Simulation summary

## Rb<sub>2</sub>HgO<sub>2</sub> (001) on top of SnTe (100)
r2SCAN+rVV10 with HSE06 band edges results
valence band step from the substrate to the film: -0.386 eV
conduction band step from the substrate to the film: 2.75 eV

## Gd<sub>4</sub>Cu<sub>2</sub>O [I4/mmm]
DFT-r2SCAN results
ΔE<sub>f</sub>: -0.91 eV/atom

## Co5Ge [P-3m1]
SCAN+rVV10 results
remark: doubtful: it includes the strain energy of another functional's geometry
ΔE<sub>f</sub>: -0.12 eV/atom

## Ca<sub>3</sub>Ir<sub>2</sub>Zn<sub>3</sub> [Cmcm], (001) facet, thickness t = 7.4 Å
DFT-r2SCAN results
γ<sub>surf</sub>: 0.87 J/m²

## CaAgRhH6 [F-43m], Na substituting for Ca, 1 in 8
DFT-PBEsol results
remark: doubtful: the moment doesn't fit the electron count, so bands are partly filled on this k-mesh
net magnetic moment of the simulation cell (spin only): 0.646 μ_B
maximum local spin moment: 0.032 μ_B

## SmAuSb<sub>2</sub> [P4/nmm]
r2SCAN+rVV10 results
mean Bader basin volume V<sub>Bader</sub> of Sm: 19.1 Å3
mean Bader basin volume V<sub>Bader</sub> of Au: 22.0 Å3
mean Bader basin volume V<sub>Bader</sub> of Sb: 28.4 Å3

## Y<sub>2</sub>Sn<sub>5</sub> [Pmmn]
DFT-r2SCAN results
shear modulus μ: 38.7 GPa
E: 96.2 GPa
Poisson ratio: 0.24
crystallographic density D<sub>x</sub>: 6.89 g/cm³
bulk modulus (K): 61.6 GPa
universal elastic anisotropy (A<sub>U</sub>): 0.42

## half-Heusler titanium cobalt antimonide [F-43m]
DFT-r2SCAN results
slope of E<sub>g</sub>(T) at 300 K from lattice expansion alone: -0.04 meV/K
ΔE<sub>g</sub> from zero-point lattice expansion: -6 meV
thermal expansion contribution to the band gap renormalization at 300 K (including zero-point expansion): -14 meV

## Pt (100)/CdCN<sub>2</sub> (01-12) stack
r2SCAN+rVV10 results
minimum interfacial distance: 2.10 Å
dipole potential step across the interface: 1.26 eV

## Ba7Ta3O15 [P1]
DFT-r2SCAN results
saturation magnetisation μ_0M_s: 0.028 T

## Nb<sub>6</sub>VFe [I4/mmm]
DFT-r2SCAN results
Néel transition temperature: 146 K
mean-field estimate of the ordering temperature: 201 K
spin-wave bandwidth: 113 meV
maximum magnon velocity: 27 km/s

## Sr2AlVO6 [Fm-3m]
OFR2 results
remark: doubtful
hole effective mass (harmonic mean over directions): 1.081 mₑ

## PtB [P-3m1]
PBEsol + spin-orbit coupling results
unscreened plasma energy ħω_pl: 2.6 eV
root-mean-square Fermi velocity: 0.57 ×10⁶ m/s
electronic density of states N(E<sub>F</sub>) for both spin directions: 0.09 per eV per atom
dimensionless electron–phonon coupling (EPC) strength λ: 0.10
λ<sub>tr</sub>: 0.11
phonon energy at which the cumulative transport electron-phonon coupling reaches half its total: 11 meV

## HfMoMn [Imma]
DFT-r2SCAN results
cell volume per atom: 16.5 Å3/atom

## dicalcium stannate (Ca<sub>2</sub>SnO<sub>4</sub>) [Pbam], O monovacancy, 4g site at (0.23, 0.05, 0)
r2SCAN with HSE06 band edges results
remark: further charges may be stable
N<sub>unpaired</sub> (q = +2): 0.00
N<sub>unpaired</sub> (q = +1): 1
N<sub>unpaired</sub> (q = 0): 0.00

## Mg2Sn2AsP3 [C2], (001) surface, ending in half a plane of As over Mg, from the bulk band edges
r2SCAN+rVV10 results
valence band maximum below the vacuum level: 4.86 eV

## β-Al<sub>0.5</sub>In<sub>0.25</sub>Ga<sub>1.25</sub>O<sub>3</sub>/β-Al<sub>x</sub>In<sub>1−x</sub>GaO<sub>3</sub> (x = 0.75) heterojunction grown on β-Al<sub>0.5</sub>In<sub>0.25</sub>Ga<sub>1.25</sub>O<sub>3</sub>(010)
a dielectric-dependent hybrid + spin-orbit coupling results
remark: this method failed a lab check: barrier for holes
valence band step from the second layer to the first layer: 0.0846 eV

## half-Heusler yttrium platinum antimonide, O incorporated on the Sb sublattice
r2SCAN with HSE06 band edges results
(−/0) CTL above the VBM: 0.23 eV
(−/0) CTL below the CBM: 0.56 eV

## Pd<sub>6</sub>AgGa [P4/mmm]
DFT-r2SCAN results
imaginary part of the dielectric constant due to interband transitions at 3 eV: 9.4
imaginary part of the dielectric constant due to interband transitions at 5 eV: 5.6

## CsIrP [P4/nmm]
r2SCAN+rVV10 results
saturation magnetisation μ_0M_s: 0.032 T
spin polarization at E<sub>F</sub>: 1 %

## Ag<sub>2</sub>PbTiS<sub>2</sub>Se<sub>2</sub> [C2]
PET-MAD-S 1.6 (machine-learned potential) results
incompressibility: 32 GPa

## GdRhO3 [Pnma]
DFT-HSE06 results
calculated band gap: 2.49 eV

## SrMgAg<sub>2</sub>Al<sub>2</sub> [C2/m]
WC results
near-Fermi-level density of states (DOS, window half-width ≈ 0.4 eV): 0.403 states/eV per atom

## Al3CO2 [P3]
r2SCAN+rVV10 results
ΔE<sub>f</sub>: -1.84 eV/atom